ordered AgI0.25Cl0.75 [Pm-3m, No. 221] was studied in GGA-PBEsol (remark: doubtful: the cell and its end members may not have kept one structure), where its energy of mixing from AgCl and AgI in the Fm-3m structure equals 16.95 meV/atom.